Computed values

rock salt sodium fluoride in Fm-3m by GGA-PBE => shear modulus 29.5 GPa, Young's modulus 73 GPa; vs experiment: shear modulus = 31 GPa (cubic, polycrystal, 293 K), Young's modulus = 77 GPa (polycrystal, 298 K)
Pt3Si in Pnma by r2SCAN meta-GGA => shear modulus 48 GPa, Young's modulus 135 GPa